Computed values

## Y2CSe in R-3m
r2SCAN results
E_form: -1.41 eV per atom

## MoTeI in F-43m
rev-vdW-DF2 results
E_form: -0.21 eV per atom

## CaIr2Al in R-3m
r2SCAN results
E_form: -0.72 eV per atom

## Tl2AgTaS4 in C2
r2SCAN+rVV10 results
E_form: -0.70 eV per atom

## Ni3Be2Si4 in P-3m1
r2SCAN results
E_form: -0.33 eV per atom

## ZrSiC2 in P3m1
PBEsol results
E_form: -0.01 eV per atom

## UN in P6_3/mmc, nonmagnetic calculation
r2SCAN results
E_form: -1.01 eV per atom
experiment: UN (Fm-3m): formation enthalpy -294.6 kJ/mol (298 K)

## K2FeF6 in C2/m
r2SCAN results
E_form: -2.71 eV per atom